Calculated properties

DFT-PBEsol predicts that CdYSn$_2$ (P4/mmm) has a Debye temperature Θ$_D$ from the average sound velocity of 210.9 K.

DFT-r2SCAN predicts that a neutral In$_{\mathrm{As}}$ center in In$_3$As$_2$Sb (P$\bar{3}$m1) (24-atom cell, from the pure elements) (remark: doubtful: it includes the strain energy of another functional's geometry) has a defect formation enthalpy ΔH$_f$ of 0.81 eV.

PET-MAD-S 1.6 (machine-learned potential) gives Sn$_3$Mg$_2$SeTe$_4$ (R3m) a G$_{VRH}$ of 24.53 GPa, an aggregate Young's modulus Y (VRH) of 61.84 GPa, a stiffness matrix element C11 of 72.58 GPa, a stiffness matrix element C12 of 26.63 GPa, a stiffness matrix element C13 of 30.14 GPa and a stiffness matrix element C33 of 68.23 GPa.

DFT-r2SCAN predicts that Li7PuO6 (R3) has a Pu spin moment magnitude (with SOC) of 2.53 μB and a total spin moment (SOC included) of 2.83 μB per formula unit.

r2SCAN+U, scaled to measurement gives CaBiO(CO$_3$)F (Pcca) a r²SCAN+U emission energy E$_{em}$ of Mn²⁺ of 2.25 eV.

DFT-r2SCAN gives SrAgAlGe$_2$ (I$\bar{4}$m2) a shortest Ge–Ge bond length of 2.57 angstrom, a nearest-neighbour Ag–Ge distance of 2.65 angstrom, a nearest-neighbour Al–Ge distance of 2.65 angstrom and a nearest-neighbour Sr–Ge distance of 3.36 angstrom.

DFT-r2SCAN gives Ti$_4$RhIn$_3$ (P4/mmm) an absorption cross section per unit volume of a small sphere in water from 400 to 700 nm of 14 μm²/μm³ and an absorption cross section per unit volume of a small sphere in water from 700 to 1350 nm of 4.8 μm²/μm³.

r2SCAN with HSE06 band edges predicts that a Rh$_{\mathrm{Zn}}$ center in ZnRh$_2$O$_4$ spinel has a ZPL for capture of a valence-band hole (initial charge state -1) of 2.31 eV, a Franck-Condon shift d$_{FC}$ for capture of a hole by a center of charge -1 of 0.18 eV, an average phonon energy for hole capture in charge state -1 of 45 meV, a lower-bound Huang-Rhys factor for capture of a hole by the defect with charge -1 of 3.9, a classical activation barrier to radiationless hole capture at a centre of charge -1 of 6.42 eV and a PL band maximum ħω_max for radiative capture of a VBM hole in charge state -1 of 2.13 eV.

PBEsol+DMFT gives NiAg$_2$CuO$_4$ (P2/m) (+1% biaxial strain in the (001) plane) a largest local d moment surviving at long times in the paramagnet of 1.774 μB and a largest unscreened (instantaneous) d-shell local moment of 1.834 μB.

r2SCAN+rVV10 gives Ca$_2$NiP$_2$ (C2/m) (no spin) a ρ of 3.51 g cm⁻³, a cohesive energy E$_c$ of 4.33 eV/atom and a density of states at the Fermi level of 0.368 per eV per atom.

r2SCAN+U predicts that CaV$_3$O$_6$ (C2) has a volume of 10.8 Å3/atom.

DFT-r2SCAN gives Sc3RhCu2 (P-3m1) a bare Drude plasma energy of 4.64 eV, a lowest unscreened intraband plasma energy over electric-field directions of 4.43 eV, a lowest plasmon frequency of 12.92 eV, a Q$_{LSP}$ (−ε′/ε″) at 633 nm of 0.36, an absorptance averaged over the solar spectrum in the opaque limit of 40 % and a VLT (10 nm film) of 48 %.

r2SCAN+rVV10 gives FrRb$_2$At$_3$ (P$\bar{3}$m1) an electron DOS effective mass of 0.28 m_0, a 300 K effective density of conduction-band states N$_C$ of 3.7e+18 per cm³, an E$_{CB2}$ − E$_{CB1}$ of 1.32 eV, a hole effective mass m$_h$* of 2.5 m_0, a m$_h$* (DOS) of 3.6 m_0 and an effective density of states for holes at room temperature of 1.7e+20 per cm³.

DFT-r2SCAN gives Ni$_9$CuGe$_2$ (P4/mmm) a Drude plasma frequency of 3.37 eV, a √⟨v_F²⟩ of 2.47 ×10⁵ m/s, a ρλ of 12.6 ×10⁻¹⁶ Ω m², a lowest free-carrier plasma energy of 2.99 eV, a maximum plasma frequency of 3.55 eV and a ρλ product along the best axis of 11.4 ×10⁻¹⁶ Ω m².

DFT-r2SCAN predicts that NiCuGa$_6$ (Cmmm) has an absorption cross section per unit volume of a small sphere in water from 400 to 700 nm of 9.3 μm²/μm³ and an absorption cross section per unit volume of a small sphere in water from 700 to 1350 nm of 3.4 μm²/μm³.

PET-OMat-S (machine-learned potential) predicts that a (100) slab of Zr$_2$Ag$_3$ (P4/nmm) (3.5 Å film) has a surface formation energy of 1.48 J/m².

DFT-r2SCAN gives NiPd$_6$Zn$_2$ (P4$_2$/mnm) a net magnetic moment μ of 0.14 Bohr magnetons per atom.

DFT-r2SCAN predicts that V2RhPt3 (Pmm2) has an elastic stiffness C44 of 161 GPa, an elastic stiffness C55 of 68.3 GPa and an elastic stiffness C66 of 155 GPa.

DFT-HSE06 predicts that Li$_{20}$Sr$_{10}$GeSi$_8$O$_{36}$(O$_2$)$_2$ (P1) has a calculated band gap with SOC of 5.29 eV, a ρ of 3.60 g cm⁻³ and an energy above the convex hull of competing phases of 64 meV atom⁻¹.

DFT-HSE06 gives a Zr$_{\mathrm{Al}}$ center in amorphous O$_{63.64}$Zr$_{18.18}$Al$_{18.18}$ (mean over sites) (remark: this method failed its lab check; a learned potential made the glass; only 3 of 6 sites gave a value) an effective on-site correlation energy U at charge 0 of 0.05 eV.

r2SCAN with HSE06 band edges gives a Mg$_{\mathrm{La}}$ center in La$_3$InO$_6$ (Cmc2$_1$) (site 8b at 0.2 0.39 0.04) (remark: further charges may be stable) a 300 K emission peak width (FWHM) for capture of a CBM electron by the 0 charge state of 0.76 eV.

DFT-r2SCAN gives SrRh$_2$IrGa$_4$ (R$\bar{3}$m) a number of 4p electrons per gallium atom in filled states of 2.2 and a centroid of the occupied Ga 4p PDOS (E$_F$ = 0) of -3.58 eV.

DFT-r2SCAN gives Y$_8$As$_3$PS$_3$ (R$\bar{3}$m) a resistivity–mean free path product along the worst axis of 29.5 ×10⁻¹⁶ Ω m².

DFT-r2SCAN gives Ti6NiP2 (P-62m) a N(E$_F$) of 0.80 per eV per atom.